Computed values

When Bi7Cl8O8Pb in I4mm, tetragonal is calculated with HSE06+D3, the net moment is 0.00 μB/atom.
When Sb-site Eu in BaSbO₂Cl in Cmcm (under the most favorable growth conditions for the defect) is calculated with r2SCAN with HSE06 band edges (remark: further charges may be stable), the formation energy with Fermi level in mid gap is 1.07 eV.
We ran r2SCAN on Ni7Ga in Fm-3m and found that its states at the Fermi level is 1.05 per eV per atom.
We ran r2SCAN on Mg2O5Te in C2/c, monoclinic (evaluated at temperature T = 300 K) and found that its frequency below which heat is carried (50%) is 82 cm-1 and its frequency below which heat is carried (90%) is 219 cm-1.
We ran r2SCAN on CaF8Na2Sr in Imm2, orthorhombic and found that its energy of formation is -3.03 eV/atom.
We ran r2SCAN on amorphous silicon yttrium oxynitride (Y/(Si+Y) = 0.22, N/(N+O) = 0.38) (remark: a learned potential made the glass) and found that its formation energy is -2.314 eV/atom.
We ran r2SCAN+rVV10 on NaDySe2 in R-3m and found that its rms displacement along one axis at 0 K (Na) is 0.072 Å, its rms displacement along one axis at 0 K (Dy) is 0.035 Å and its rms displacement along one axis at 0 K (Se) is 0.042 Å.
We ran r2SCAN + SOC on marcasite-type P2Ru (remark: The undoped crystal's own electrons and holes change the coefficient by 10 μV/K or more up to 10¹⁸ per cm³ at 600 K and up to 10¹⁹ at 900 K, and the second set's often at heavier doping and lower temperature too. Those values hang on the gap, and on giving electrons and holes the same relaxation time. r2SCAN usually makes a gap too narrow. HSE06 gives these bands a gap of 1.05 eV) and found that its undoped conductivity over relaxation time (300 K) is 2.1e-05 ×10¹⁸ per Ω m s, its undoped conductivity over relaxation time (600 K) is 0.026 ×10¹⁸ per Ω m s and its undoped conductivity over relaxation time (900 K) is 0.37 ×10¹⁸ per Ω m s.
We ran PBEsol+U on CoGa2O4 in Imma, orthorhombic (remark: of the electrons alone, at long wavelengths, on the crystal relaxed again in that, with a U of 3.32 eV on Co) and found that its refractive index is 2.17 and its birefringence is 0.0322. In experiments on CoGa2O4 (spinel, Fd-3m), the refractive index is 2.212 (single crystal, at 300 nm, ellipsometry).
When a fluorine atom occupying an oxygen lattice site (F_{O}) in HfMo2O8 in P-31c, trigonal (12i, frac. coords. 0.05 0.36 0.8, growth conditions minimizing the defect's E_form) is calculated with r2SCAN+rVV10 with HSE06 band edges (remark: further charges may be stable), the formation energy with Fermi level in mid gap is -0.18 eV.
When Ni4PtV in P2_1/m, monoclinic is calculated with r2SCAN, the states at the Fermi level per eV per atom of its element (V 3d) is 0.96, the states at the Fermi level per eV per atom of its element (Ni 3d) is 0.88 and the states at the Fermi level per eV per atom of its element (Pt 5d) is 0.50.
When ordered Bi2Se1.5S1.5 in Pmc2_1, orthorhombic is calculated with r2SCAN+rVV10, the mean phonon frequency (Bi) is 73 cm-1, the mean phonon frequency (Se) is 130 cm-1 and the mean phonon frequency (S) is 203 cm-1.
When Hg2K3O6Sb in C2/m, monoclinic is calculated with r2SCAN shifted to the HSE06 gap, the refractive index at long wavelengths is 1.95, the electronic permittivity is 3.82, the refractive index at 589 nm is 2.01, the birefringence at long wavelengths is 0.227, the birefringence at 589 nm is 0.256 and the Abbe number is 21.
When InGa6P7 in R3 is calculated with PBEsol, the theoretical smallest direct gap is 1.572 eV.
When Au6Cu2Ge in C2/m, monoclinic is calculated with r2SCAN, the interband ε2 (3 eV) is 9.9 and the interband ε2 (5 eV) is 5.7.
When BiKP2S6 in P2_1, monoclinic is calculated with r2SCAN, the distance to the next valence band is 0.05 eV.
We ran r2SCAN on a (010) film of Pd6AuZn2 (about 11 Å thick ({001} on the underlying tetragonal axes), with Ni for the outermost Pd) and found that its net moment is 0.26 μB/atom.
We ran r2SCAN on Ge2ScZr2 in P4/mbm, tetragonal and found that its states at the Fermi level per eV per atom of its element (Sc 3d) is 0.80, its states at the Fermi level per eV per atom of its element (Zr 4d) is 0.76, its states at the Fermi level per eV per atom of its element (Ge 4s) is 0.005 and its states at the Fermi level per eV per atom of its element (Ge 4p) is 0.094.
We ran r2SCAN on BiS4Sc6 in Cmcm, orthorhombic and found that its elastic constant (C11) is 146 GPa, its elastic constant (C12) is 73.3 GPa, its elastic constant (C13) is 62.1 GPa, its elastic constant (C22) is 125 GPa, its elastic constant (C23) is 68.0 GPa and its elastic constant (C33) is 144 GPa.
When ordered Mg0.5Zn0.5O in Pna2_1, orthorhombic is calculated with r2SCAN, at 0 K, by one route, the spontaneous polarisation is 80.8 μC/cm².
We ran r2SCAN on AlBGa4N6 in R3, rhombohedral (under uniaxial strain of -1% in the [0001] direction) and found that its lowest optical phonon at the zone centre (negative if imaginary) is 166.4 cm⁻¹, its mean electronic relative permittivity is 5.143, its long-wavelength refractive index (mean over directions) is 2.268 and its birefringence (extraordinary less ordinary index) is 0.047.
We ran r2SCAN+D3 on spinel CoCr2O4 in Fd-3m, cubic (remark: D3 may have made this false) and found that its net moment is 0.43 μB/atom. When CoCr2O4 (Fd-3m) is measured, the saturation moment per atom is 0.0257 μB (spinel, 4 K).
When GaHf5Ru6 in Immm, orthorhombic is calculated with r2SCAN, the mean Bader basin volume (Hf) is 12.5 Å³, the mean Bader basin volume (Ru) is 19.9 Å³ and the mean Bader basin volume (Ga) is 13.6 Å³.
When Ir2La4Pd in C2/m, monoclinic is calculated with r2SCAN, the width of hyperbolic range is 0.00 eV and the mean interband ε2 from 800 to 2500 nm is 26.
We ran r2SCAN+rVV10 on AsBaCsSe4 in P2_1/m, monoclinic and found that its mean Bader charge (Cs) is 0.82 e, its mean Bader charge (Ba) is 1.47 e, its mean Bader charge (As) is 0.65 e and its mean Bader charge (Se) is -0.73 e.
We ran r2SCAN on Mn5Ni8Sn3 in Pm-3m and found that its net moment is 1.44 μB/atom.
We ran r2SCAN+rVV10 on At2Mn in P-3m1, trigonal and found that its nearest neighbours (Mn–At) is 2.99 Å.
When GdAgSi in P-62m is calculated with r2SCAN, the states at the Fermi level is 0.10 per eV per atom.
When a (21-31)-oriented surface of B6Sc2W in P6/mmm, hexagonal is calculated with r2SCAN, the surface energy is 2.91 J/m2.
We ran r2SCAN on GaSn4 in C2/m, monoclinic and found that its mean Bader charge (Ga) is -0.01 e and its mean Bader charge (Sn) is 0.00 e.
We ran HSE06 on a tungsten atom occupying a niobium lattice site (W_{Nb}) in BaNbO6Sb in P-31c, trigonal and found that its transition level above valence band (+1/0) is 3.21 eV, its transition level below conduction band (+1/0) is 1.00 eV, its transition level above valence band (0/-1) is 4.02 eV and its transition level below conduction band (0/-1) is 0.19 eV.
We ran r2SCAN+U on CoKO2 in P4/nmm, tetragonal and found that its elastic constant (C11) is 116 GPa, its elastic constant (C12) is 113 GPa, its elastic constant (C13) is 40.1 GPa, its elastic constant (C33) is 95.4 GPa, its elastic constant (C44) is 22.4 GPa and its elastic constant (C66) is 80.1 GPa.